Simulation summary

## (201)-oriented orthorhombic GaZn5Mn2 surface (Pbam, #55)
r2SCAN results
r2SCAN E_ads(H2O, molecular): -0.37 eV

## (031)-oriented orthorhombic VCo2N3 surface (Imm2, #44)
r2SCAN results
r2SCAN E_ads(H2O, molecular): -0.75 eV

## MgRuRhIrGeSi (Pnma), (001) surface
r2SCAN results
r2SCAN E_ads(H2O, molecular): -0.78 eV